DFT results

Calculations on Rh5Mn (P-3m1) with HSE06 yield a density of states within about 0.2 eV of the Fermi level of 0.727 states/eV per atom, a spin polarisation near the Fermi level of 15.15 % and a largest spin moment on one atom of 4.197 μB.

With r2SCAN+rVV10, we obtain for a trigonal SrMg2As2(0001)/cubic ZnSe(111)A junction, coincidence cell 2 a work of separation of 0.941 J/m², a shortest distance across of 2.55 Å and an interface dipole of -0.641 eV.